Compound	Symmetry	Functional	Unit-cell volume [Å³]	Number of atoms in the cell
Mo2S2SeTe	No. 156	PET-MAD-S 1.6+D3(BJ) (machine-learned potential)	120.6	6